SrRhPt (space group Imma) / r²SCAN (remark: metallic, and in good metals electrons carry most of the heat) / B/G: 2.16 / compressional wave velocity: 4.33 km s⁻¹ / shear-wave speed c_s: 2.32 km s⁻¹ / Debye velocity: 2.59 km s⁻¹ / θ_Debye: 287 K / minimal lattice thermal conductivity (k_min): 0.69 W m-1 K-1
amorphous ZTO (Sn:Zn = 64:36) / r2SCAN+rVV10 (remark: a learned potential made the glass) / specific heat capacity in the harmonic approximation at 100 K: 0.175 J/(g K) / specific heat capacity in the harmonic approximation at 150 K: 0.257 J/(g K) / specific heat capacity in the harmonic approximation at 200 K: 0.320 J/(g K) / specific heat capacity in the harmonic approximation at 250 K: 0.368 J/(g K) / specific heat capacity in the harmonic approximation at room temperature: 0.402 J/(g K) / specific heat capacity in the harmonic approximation at 400 K: 0.446 J/(g K)
SrP (space group No. 189) / r2SCAN+rVV10 / B/G: 1.66 / compressional wave velocity: 5.06 km s⁻¹ / shear-wave speed c_s: 2.92 km s⁻¹ / Debye velocity: 3.24 km s⁻¹ / θ_Debye: 317 K / minimal lattice thermal conductivity (k_min): 0.66 W m-1 K-1
Nb2Cu (space group No. 140) / r²SCAN (remark: without LO-TO splitting) / top zone-centre optical mode: 306 cm⁻¹
MgZn7Se8 (space group No. 216), Ti_Mg / DD-RSH-CAM (remark: further charges may be stable) / peak photon energy emitted if hole capture by the 0 charge state is radiative: 1.31 eV
RbZn4(BO3)3 (space group P2/c), holes / r2SCAN + SOC / maximum PF/τ at room temperature: 16 ×10¹⁰ W/(m K² s) / maximum PF/τ at 600 K: 19 ×10¹⁰ W/(m K² s) / maximum PF/τ at 900 K: 19 ×10¹⁰ W/(m K² s)
Na4Bi2O5 (space group P-1) / r²SCAN / shear elastic modulus: 26 GPa / modulus of elasticity: 64 GPa
Zr4Rh7Ge6 (space group No. 229) / r²SCAN / reflectance trough wavelength: 390 nm / R_min at the reflectivity dip: 45 %
film of largely disordered Cd3Lu on a-ZrO2, with 4.5 O/nm² at the interface / r²SCAN (remark: a learned potential made the glass) / metal work function after separation from the dielectric: 4.284 eV
KPb2Br5 (space group No. 140), electron carriers / HSE06 + SOC / S at carrier concentration 1e+18 cm⁻³ and T = 600 K: -603 uV/K / S at carrier concentration 1e+19 cm⁻³ and T = 600 K: -405 uV/K / S at carrier concentration 1e+20 cm⁻³ and T = 600 K: -214 uV/K / S at carrier concentration 1e+21 cm⁻³ and T = 600 K: -80 uV/K
SrLaNiO4 (space group Cmcm) / r2SCAN+U / phonon free energy F_ph(50 K): 51 meV atom⁻¹ / phonon free energy F_ph(100 K): 49 meV atom⁻¹ / phonon free energy F_ph(200 K): 37 meV atom⁻¹ / phonon free energy F_ph(298 K): 17 meV atom⁻¹ / phonon free energy F_ph(600 K): -85 meV atom⁻¹ / phonon free energy F_ph(1000 K): -277 meV atom⁻¹
La8GeSb3Te4 (space group No. 166) / r2SCAN+rVV10 / spectral reflectance R(λ) at 450 nm: 32 % / spectral reflectance R(λ) at 550 nm: 33 % / spectral reflectance R(λ) at 633 nm: 29 % / spectral reflectance R(λ) at 650 nm: 28 %